Simulation summary

When Co2 Fe3 [#123] is calculated with DFT (r2SCAN), the resistivity times mean free path along worst axis is 13.4 ×10⁻¹⁶ Ω m² and the spin polarisation of current is 89 %.